First-principles data

Compound, Space group, Method, Re ε_r at 633 nm wavelength, Imaginary part of the dielectric function at 633 nm
V2CrCoIr2Al2, P-4m2, r2SCAN, 20, 20
tetragonal LaY2Mg, P4/mmm, r2SCAN, -0.03, 20
tetragonal Sc2Mg2Rh, I4/mmm, r2SCAN, -6.1, 17
Ti4Ta2Ge5, Ibam, r2SCAN, 6.5, 23
rhombohedral BaMgIn2, R-3m, r2SCAN, -5.3, 15
WMnRuAl, F-43m, r2SCAN, 36, 36
tetragonal La2Ag3AuGa4, P-4m2, r2SCAN, -8.9, 14
Ba2Ag5Al5, Amm2, r2SCAN, -2.9, 24